Computed values

With PET-OMat-S (machine-learned potential), we obtain for ZnZr2 (space group I4/mmm, No. 139) a cell volume (6 atoms) of 123.1 Å³.